1. K2WCl6 (space group C2/m): r²SCAN+U+rVV10 (remark: without LO-TO splitting) maximum zone-center phonon frequency (no LO-TO splitting) 349 cm⁻¹
2. Sb2Te (space group Cmcm): PBEsol + spin-orbit coupling a-axis plasma energy 7.3 eV, b-axis plasma energy 8.4 eV, c-axis plasma frequency 6.2 eV